Simulation summary

r²SCAN + spin-orbit coupling predicts that p-type transport in Cd2 Hg1 Te3 in #9 (remark: The undoped crystal's own electrons and holes change the coefficient by 10 μV/K or more up to 10¹⁸ per cm³ at 600 K and up to 10¹⁹ at 900 K, and the second set's often at heavier doping and lower temperature too. Those values, of which some even have their sign reversed, hang on the gap, and on giving electrons and holes the same relaxation time. r2SCAN usually makes a gap too narrow. HSE06 gives these bands a gap of 0.72 eV) has a Seebeck coefficient at 600 K (doping 1e+18 per cm³) of 372 μV/K, a Seebeck coefficient at 600 K (doping 1e+19 per cm³) of 351 μV/K, a Seebeck coefficient at 600 K (doping 1e+20 per cm³) of 170 μV/K and a Seebeck coefficient at 600 K (doping 1e+21 per cm³) of 54 μV/K. r²SCAN+rVV10 gives S3 Sb1 Ti1 in #62 a bulk modulus of 40 GPa. r2SCAN meta-GGA predicts that Pd9 Sb2 Te1 in #123 has a unscreened plasma energy of free electrons of 3.38 eV, a lowest plasmon of 13.81 eV, a plasmonic quality −ε1/ε2 at 633 nm of 0.20, a sunlight absorbed by an opaque piece of 39 %, a daylight through a 10 nm film of 18 % and a width of hyperbolic range of 0.00 eV. r2SCAN meta-GGA predicts that Cu4 Ni1 S7 Si2 in #1 has an electron density of states mass of 9.6 m_e, an effective density of conduction states at 300 K of 7.5e+20 per cm³, a distance to the next conduction band of its spin of 0.18 eV, a hole mass of 0.77 m_e, a hole density of states mass of 1.2 m_e and an effective density of valence states at 300 K of 3.3e+19 per cm³. r²SCAN+U+rVV10 gives Bi1 F6 Mn1 in #14 (remark: the magnetic order is undecided) a largest atomic moment of 3.30 μB, a magnetisation of 0.00 T and a lead of parallel spins over the best other order of 0.0 meV per magnetic atom. r²SCAN, from the optical spectrum predicts that Lu5Co2B6 in R-3m has a plasma energy of the free electrons of 2.05 eV. r²SCAN+rVV10 predicts that Bi1 Fe1 La3 in #38 has a nearest neighbours (Fe–Fe) of 2.29 Å, a nearest neighbours (La–Fe) of 2.47 Å and a nearest neighbours (La–Bi) of 3.35 Å. r2SCAN meta-GGA gives Al1 Ga1 Ir1 Ru1 in #47 a states at the Fermi level of 0.29 per eV per atom. r²SCAN+rVV10 predicts that Ba3 Gd2 P4 S16 in #60 (remark: in its own antiferromagnetic order) has a net magnetic moment of 0.00 μB/atom. r2SCAN meta-GGA predicts that La1 Pt2 Sr1 in #38 has a unscreened plasma energy of free electrons of 4.14 eV, a least unscreened plasma energy over polarisations of 3.60 eV, a lowest plasmon of 10.52 eV, a sunlight absorbed by an opaque piece of 52 %, a daylight through a 10 nm film of 28 % and a width of hyperbolic range of 0.00 eV. r²SCAN+rVV10 with HSE06 band edges gives hexagonal Ti(0001) on orthorhombic CuSbS2(001) (remark: this method failed a lab check: a barrier's change between two metals on one substrate) an electron barrier of 0.50 eV and a hole barrier of 1.14 eV. r2SCAN meta-GGA gives Pd2 Pt6 Rh1 in #71 a density of states within about 0.4 eV of the Fermi level of 1.573 states/eV per atom and an energy of mixing from RhPt8 and RhPd8 in the I4/mmm structure of -16.82 meV/atom. r2SCAN meta-GGA predicts that α-Y2TiO5 has an elastic constant (C11) of 214 GPa, an elastic constant (C12) of 93.5 GPa, an elastic constant (C13) of 99.5 GPa, an elastic constant (C22) of 255 GPa, an elastic constant (C23) of 121 GPa and an elastic constant (C33) of 240 GPa. r²SCAN+rVV10 predicts that Au1 Ba6 I3 Se2 in #12 has a mean Bader basin volume (Ba) of 30.5 Å³, a mean Bader basin volume (Au) of 51.3 Å³, a mean Bader basin volume (Se) of 43.2 Å³ and a mean Bader basin volume (I) of 53.0 Å³. r2SCAN meta-GGA gives 6H-SrIrO3(010) (outermost layer half a layer of SrIrO, subsurface 2 O) a tensile surface stress averaged over directions of 0.0 N/m. r2SCAN meta-GGA gives Tb5Fe12Sb7 in P4/mmm (remark: 4f moments left out; the magnetic order is undecided) a net magnetic moment of 1.37 μB/atom.